Simulation summary

Na<sub>5</sub>LiB<sub>6</sub>O<sub>12</sub> [C2, monoclinic] (compare: mixture) was studied in LDA against the same mixture relaxed again, where its energy in LDA above the mixture of its competing phases equals 11 meV per atom.